Calculated properties

| Crystal | Space group | System | Functional | Result | expt. |
|---|---|---|---|---|---|
| PdAuZnIn | F-43m | - | r²SCAN | energy above the ground-state hull 85 meV atom⁻¹; cohesion energy 3.20 eV atom⁻¹; density of states at the Fermi energy 0.27 per eV per atom; γ_band 2.56 mJ/(mol K²); density ρ 12.05 g/cc; ΔE_f with SOC -0.357 eV atom⁻¹ | - |
| CdSeO4 | No. 31 | - | r²SCAN | vibrational entropy at 50 K 17.4 J/(mol K); vibrational entropy at 100 K 47.4 J/(mol K); vibrational entropy at 200 K 100.2 J/(mol K); vibrational entropy at 298 K 141.0 J/(mol K); vibrational entropy at 600 K 228.6 J/(mol K); vibrational entropy at 1000 K 300.6 J/(mol K) | CdSeO4 (phase not stated): standard entropy 164.4 J/(mol K) (single crystal, 298 K) |
| SrW2O6 | No. 12 | - | r2SCAN+U | vibrational entropy at 50 K 20.7 J/(mol K); vibrational entropy at 100 K 60.3 J/(mol K); vibrational entropy at 200 K 134.1 J/(mol K); vibrational entropy at 298 K 195.3 J/(mol K); vibrational entropy at 600 K 329.4 J/(mol K); vibrational entropy at 1000 K 438.3 J/(mol K) | - |
| MgCrRh2 | Fm-3m | - | r²SCAN | energy above the ground-state hull 22 meV atom⁻¹; cohesion energy 4.33 eV atom⁻¹; density of states at the Fermi energy 0.61 per eV per atom; γ_band 5.76 mJ/(mol K²); density ρ 8.33 g/cc | - |
| BiSbTe3 | P21/m | - | GGA-PBEsol | lowest optical phonon frequency at Γ (imaginary shown as negative) 26.96 cm^-1; mean linear expansion coefficient α at 300 K 12.25 ppm/°C; Grüneisen constant γ at 300 K 0.708; isobaric heat capacity C_p at T = 300 K 123.75 J/(mol K); entropy at 298.15 K 256.90 J/(mol K) | - |
| L12 Ni3Ge | - | -4.5% biaxial strain in the (111) plane | PBEsol+DMFT | electronic specific-heat coefficient γ 7.564 mJ/(mol K²) | - |
| La5Mg8Sn8 | No. 12 | - | r²SCAN | energy above the ground-state hull 1 meV atom⁻¹; cohesion energy 3.47 eV atom⁻¹; density of states at the Fermi energy 0.32 per eV per atom; γ_band 15.8 mJ/(mol K²); density ρ 5.13 g/cc; ΔE_f with SOC -0.640 eV atom⁻¹ | - |
| VRuIrGa | F-43m | - | PBEsol+DMFT | electronic specific-heat coefficient γ 19.824 mJ/(mol K²) | - |